half-Heusler TiPtSn (100) surface (F-43m, cubic), top layer TiSn, then Pt, from the bulk band edges by HSE06 => E_vac − E_VBM 4.77 eV
Ti8Al4CN3 (0001) surface (P-3m1, trigonal), top layer Ti, then C and, on the other side, top layer Al, then Ti, N, Ti, Al, Ti, N, Ti, Al and Ti by r2SCAN => mean surface energy γ 2.28 J/m2, average tensile surface stress (τ11 + τ22)/2 2.5 N/m
Sc3Co2Si3 (Cmcm, orthorhombic) by r2SCAN => directionally averaged linear thermal expansion coefficient αL at 100 K 4.1 ppm/K, directionally averaged linear thermal expansion coefficient αL at 200 K 7.5 ppm/K, directionally averaged linear thermal expansion coefficient αL at 300 K 8.7 ppm/K, directionally averaged linear thermal expansion coefficient αL at 400 K 9.2 ppm/K, directionally averaged linear thermal expansion coefficient αL at 500 K 9.4 ppm/K, directionally averaged linear thermal expansion coefficient αL at 700 K 9.6 ppm/K
MnPSe3 (C2/m, monoclinic) by r2SCAN+rVV10 => ⟨V_Bader⟩(Mn) 12.6 Å3, ⟨V_Bader⟩(P) 14.5 Å3, ⟨V_Bader⟩(Se) 30.3 Å3
Ti5VPd4 (P4/mmm, tetragonal) by r2SCAN => Ti 3d contribution to N(EF) in states per eV per Ti atom 1.10, V 3d contribution to N(EF) in states per eV per V atom 0.90, Pd 4d contribution to N(EF) in states per eV per Pd atom 0.27
Na3LuBr6 (R3, rhombohedral) by HSE06+BSE (remark: doubtful) => binding energy Eb of the lowest-energy direct exciton 1.637 eV, first bright exciton energy EX 4.175 eV, refractive index at 589 nm including excitonic effects 1.935
tetragonal MoO2(100) on top of cubic Ge(100) by r2SCAN+rVV10 => smallest cross-interface atomic separation 1.86 angstrom, interface dipole potential step ΔV 1.54 eV
DyCu4Ag (100) surface (F-43m, cubic), top layer 2 Cu, then Dy and, on the other side, top layer Ag, then 2 Cu by r2SCAN => mean surface energy γ 1.53 J/m2, average tensile surface stress (τ11 + τ22)/2 0.9 N/m
Mg2Hg2ZnTe5 (R3m, rhombohedral) by PBEsol => wavenumber of the lowest-lying optical phonon at the Brillouin zone centre (negative if imaginary) 15.95 1/cm
BeB4C2N2 (Pnma, orthorhombic) by a learned potential, on a structure that the potential relaxed and DFT didn't => equilibrium volume V0 from ML force field relaxation only (no DFT relaxation) 7.98 Å3/atom, E_f (MLIP energy and geometry, not DFT-relaxed) -0.595 eV/atom, energy relative to competing phases from a machine-learning potential, on a geometry optimized with the potential but not with DFT 94 meV/atom
InAlP2 (I-42d) by r2SCAN => average linear thermal expansion coefficient at 300 K 4.3 ppm/K, mean coefficient of linear thermal expansion from 300 to 1000 K 5.1 ppm/K, mean linear CTE at 300 K (full QHA) 4.3 ppm/K, thermodynamic Gruneisen parameter (300 K) 0.64, (∂P/∂T)_V at 300 K 1.0 MPa/K, volumetric expansion from zero-point vibrations relative to the static lattice 0.45 % of volume
cubic Cu3TaS4(110) on top of cubic Si(110), lattice match 3 by r2SCAN+rVV10 => ideal work of separation 1.26 J/m2, smallest cross-interface atomic separation 2.21 angstrom, interface dipole potential step ΔV -0.461 eV
Nb2MnSi3 (P6_3/mmc, hexagonal) by r2SCAN => Nb 4d contribution to N(EF) in states per eV per Nb atom 0.42, Mn 3d contribution to N(EF) in states per eV per Mn atom 0.79, Si 3p contribution to N(EF) in states per eV per Si atom 0.073
Mg2VF6 (P42/mnm), at 600 K by r2SCAN+U => 50% quantile of the κL-weighted phonon frequency distribution 109 1/cm, 90% quantile of the κL-weighted phonon frequency distribution 264 1/cm
La2CuAu3Zn4 (P-4m2, tetragonal) by r2SCAN => volume-specific absorption cross-section σ_abs/V of a small sphere in H₂O (400–700 nm) 27 μm²/μm³, volume-specific absorption cross-section σ_abs/V of a small sphere in H₂O (700–1350 nm) 4.0 μm²/μm³
fcc Zr by PBEsol => ρ 6.798 g/cc, a 4.467 angstrom; vs measured: Zr (P63/mmc): density 6490 kg/m³, or 6.49 g/cm³ (343 K)
α-SnS (Pnma), +3% biaxial strain in the (001) plane, other dimensions held by r2SCAN => wavenumber of the lowest-lying optical phonon at the Brillouin zone centre (negative if imaginary) 32.17 1/cm
La2NbO5 (I4/m, tetragonal) by r2SCAN shifted to the HSE06 gap => static refractive index n(0) 2.34, optical permittivity ε_opt 5.48, refractive index at a wavelength of 589 nm 2.73, long-wavelength Δn 0.436, birefringence value (Δn) at λ = 589 nm 1.203, energy at which direct absorption first reaches 1 per micrometre 2.49 eV
Ba2Pd6InP (R-3m, rhombohedral) by r2SCAN => shortest Pd–P distance 2.34 angstrom, shortest Pd–In distance 2.67 angstrom, shortest Ba–Pd distance 3.38 angstrom
Ba2NiF6 (I4/mmm) by r2SCAN+U => formation energy -3.58 eV/atom
CuAu5 (C2/m, monoclinic) by r2SCAN => shortest Cu–Au distance 2.76 angstrom, Au–Au nearest-neighbor distance 2.79 angstrom
PbMnInCl5 (C2/c) by r2SCAN+U+rVV10 => unsigned on-site spin magnetic moment (Mn, w/ SOC) 4.34 Bohr magnetons
Ba2Nb2O7 (Cmc21), V on Nb's site, site 4a at 0 0.34 0.45 by r2SCAN with HSE06 band edges => (0/-1) acceptor level above the valence band 3.30 eV, (0/-1) acceptor level below the conduction band 0.96 eV
Li3NbO4 (I-42m, tetragonal) by HSE06 => wavenumber of the lowest-lying optical phonon at the Brillouin zone centre (negative if imaginary) 258.3 1/cm
K2Pt3PuO12 (R-3m) by r2SCAN => shortest Pt–O distance 1.95 angstrom, shortest Pu–O distance 1.99 angstrom, shortest K–O distance 2.89 angstrom
Ge3Sn2Se5 (I4/mmm) by r2SCAN => ρ 5.673 g/cc, avg. NN distance rNN 2.725 angstrom, a 4.107 angstrom, c 29.52 angstrom, mean bond length between the Ge site and its 6 nearest neighbours 2.900 angstrom
Pb2(BO3)F (P6_3/m, hexagonal) by r2SCAN+SOC => spin-splitting energy ΔE (VB) 0.00 meV, spin-splitting coefficient αVB 0.00 eV Å, magnitude of the conduction-band spin splitting 0.00 meV, conduction-band spin-splitting constant α 0.00 eV Å
C7H7NO6Sr (P-1), O vacancy, site 2i at 0.35 0.85 0.47 by DD-RSH-CAM => (+2/0) transition level above the valence band 3.32 eV, (+2/0) transition level below the conduction band 3.40 eV
RhSbO4 (I41md) by r2SCAN => powder d_eff 47.5 pm/V, max. d_SHG (all polarizations parallel) 62.7 pm/V, Miller's delta 0.255 pm/V
SnCd2Zn3Te6 (P3m1, trigonal) by PET-OMat-S (machine-learned potential) => V/N 34.2 Å3/atom
Na3OBr (Pm-3m), (210) surface by r2SCAN => γ_surf 0.60 J/m2
Tl2PbMo2O8 (R-3m, rhombohedral) by HSE06 => calculated Eg 4.34 eV